* TiCoNiPt (Pmmm): r²SCAN+SOC spin magnetisation 0.20 T